Calculated properties

[r2SCAN+rVV10] Pt₀.₉₄₃Po₀.₀₅₇S₂ (P3̄m1), chemically disordered alloy: mixing energy = 18.5 meV atom⁻¹, mixing enthalpy interaction parameter = 1.032 eV per shared site, ρ_calc = 7.46 g/cm³, relative volume deviation from Vegard's law = 1.2 %
[DFT (r2SCAN)] CaMgZn (Pnma) (remark: metallic, and in good metals electrons carry most of the heat): B/G ratio = 2.01, P-wave velocity VP = 4.65 km s⁻¹, transverse speed of sound = 2.54 km s⁻¹, mean sound speed = 2.84 km s⁻¹, characteristic Debye temperature Θ = 291 K, lower limit of lattice thermal conductivity = 0.64 W/(m·K)
[PET-OMat-S+D3(BJ) (machine-learned potential)] Rb3K2LiP2 (R-3m) (remark: without LO-TO splitting): highest optical phonon frequency at Γ = 526 cm-1
[r2SCAN+U] Ni₅(SeO₃)₄Br₂ (P1̄): Ni-projected ⟨ωph⟩ = 201 cm-1, Se-projected ⟨ωph⟩ = 263 cm-1, Br-projected ⟨ωph⟩ = 93 cm-1, O-projected ⟨ωph⟩ = 461 cm-1
[MACE-MPA-0 (machine-learned potential)] BaH₄O₂Br₂ (C2/m) (remark: doubtful: it relaxed to a cell whose proportions differ from the given one's by over 8%): V/N = 23.8 Å^3/atom
[r2SCAN+rVV10] Sn5Sb4Se (I4/mmm): plasma energy ħω_p = 6.73 eV, RMS Fermi velocity = 11.3 ×10⁵ m/s, product of resistivity and mean free path = 13.1 ×10⁻¹⁶ Ω m², minimum unscreened plasma frequency = 6.17 eV, highest plasma frequency ωp in any direction = 6.99 eV, resistivity–mean free path product along the best axis = 12.1 ×10⁻¹⁶ Ω m²
[r2SCAN+rVV10] R-3m MgCN2(01-12) on C2/m HgCdO2(100): work of separation = 0.75 J m⁻², minimum interfacial distance = 2.08 Å, interface dipole potential = 0.08 eV
[hybrid DFT (HSE06)] SrNi₃Ti₄O₁₂ (Im3̄): computed electronic band gap = 3.06 eV
[DFT (r2SCAN)] NbAlB₄ (P6/mmm): stiffness matrix element C11 = 658 GPa, stiffness matrix element C12 = 102 GPa, stiffness matrix element C13 = 43.6 GPa, stiffness matrix element C33 = 462 GPa, stiffness matrix element C44 = 108 GPa
[r2SCAN+SOC] Sr2ZrGeO6 (Fm-3m), electrons: thermopower S with 1e+18 carriers/cm³ at 900 K = -761 μV/K, thermopower S with 1e+19 carriers/cm³ at 900 K = -562 μV/K, thermopower S with 1e+20 carriers/cm³ at 900 K = -366 μV/K, thermopower S with 1e+21 carriers/cm³ at 900 K = -186 μV/K
[r2SCAN+rVV10] C26H20CoN10S2 (C2/m): max. phonon frequency = 3275 cm-1, average phonon wavenumber = 1071 cm-1, first-moment Debye temperature = 2055 K, widest gap in the phonon density of states = 1052 cm-1, vibrational energy at 0 K = 199.2 meV atom⁻¹, specific heat capacity at constant volume cV (T = 298 K) = 0.951 J g⁻¹ K⁻¹
[r2SCAN+rVV10] rock-salt NbN(100) on cubic Na₂S(110): minimum interfacial distance = 2.46 Å, interface dipole potential = 0.67 eV
[r2SCANh] Ag₈Al₇SbO₁₆ (P1): formation enthalpy = -1.95 eV atom⁻¹
[revPBE+D3] Nb₃Se₅Cl₇ (P2₁/m): lattice constant a = 7.342 Å, cell length b = 12.560 Å, cell length c = 7.970 Å, lattice parameter β = 106.31 deg
[r2SCAN with HSE06 band edges] Ir₃Si₅ (P2₁/c), N dopant on a Si site (N_Si), site 4e at 0.45 0.22 0.31, in the growth that favours it most: defect formation energy at the valence band maximum (q = -1) = 5.69 eV, defect formation energy at the valence band maximum (q = -2) = 6.89 eV, defect formation energy at the valence band maximum (q = -3) = 8.18 eV
[r2SCAN+rVV10] GaPSe₄ (P2₁/c): valence-band hole effective mass at an angle of 19° to c = 0.69 m_0, hole effective mass along b = 1.5 m_0, mh* (19° from a*) = 1.8 m_0